Calculated properties

| crystal | symmetry | theory | result |
|---|---|---|---|
| Sc2Ge2O7 | P43212 | r²SCAN+rVV10 | conventional cell volume (Z = 4) 504.2 Å³ |
| tetragonal VAu | P4/mmm | GGA-PBEsol | conventional cell volume (2 atoms) 29.71 Å³ |
| MgTiPd2 | Fm-3m | rSCAN | conventional cell volume 250.1 Å³; number of formula units Z 4 |
| trigonal TaSiC2 | P3m1 | GGA-PBEsol | conventional cell volume 145.9 Å³; number of atoms in the cell 12 |